At the DFT (r2SCAN) level, PtSr2I (space group P21/m) shows a conventional cell volume of 263.6 Å³ and a number of atoms in the cell of 8.

According to vdW-DF-cx, LaOs2 (space group P63/mmc) has a conventional cell volume (Z = 4) of 225.4 Å³.

According to hybrid DFT (HSE06), Al6PtNiCo4 (space group C2/m) (remark: doubtful) has a conventional cell volume (Z = 2) of 293.0 Å³.

At the DFT (PBEsol) level, Ti2ZrBa3O9 (space group Cmm2) shows a conventional cell volume (30 atoms) of 401.4 Å³.

According to DFT (r2SCAN), InIrP6 (space group Pn-3) has a conventional cell volume (32 atoms) of 588.8 Å³.

According to DFT (r2SCAN), HgIn4Sb4Se (space group R3m) has a conventional cell volume (hexagonal axes, Z = 3) of 1028 Å³.

At the DFT (r2SCAN) level, Ga5InPd2Ir4 (space group I4/mmm) shows a conventional cell volume of 351.2 Å³, a number of atoms in the cell of 24 and a volume per atom of 14.63 Å³.

At the r2SCANh level, ZnCs4P2 (space group R-3m) shows a conventional cell volume (hexagonal axes) of 906.4 Å³ and a number of formula units Z of 3.

According to PET-OMat-S (machine-learned potential), Fe2Pt (space group P-3m1) has a conventional cell volume (6 atoms) of 80.90 Å³ and a volume per atom of 13.48 Å³.

At the SevenNet-l3i5 (machine-learned potential) level, Ca2ZrSnO6 (space group Pm) shows a conventional cell volume (Z = 1) of 142.7 Å³.

At the DFT (r2SCAN) level, Cs4Mg3Br2Cl8 (space group Cmce) shows a conventional cell volume of 2122 Å³ and a number of formula units Z of 4.

At the MACE-MPA-0 (machine-learned potential) level, Al2CuNi2Ir (space group P-4m2) shows a conventional cell volume of 92.85 Å³, a number of atoms in the cell of 6 and a volume per atom of 15.47 Å³.

At the SevenNet-l3i5 (machine-learned potential) level, ZrAg2F6 (space group P-31m) shows a conventional cell volume (Z = 1) of 149.9 Å³.

According to DFT (r2SCAN), BaHgCdBi2 (space group Pnma) has a conventional cell volume (Z = 4) of 672.0 Å³.

According to DFT (r2SCAN), Sr2Au2Ge (space group C2/m) has a conventional cell volume (20 atoms) of 548.2 Å³.

According to DFT (LDA), A15 Cr3Si has a conventional cell volume of 86.97 Å³ and a number of atoms in the cell of 8.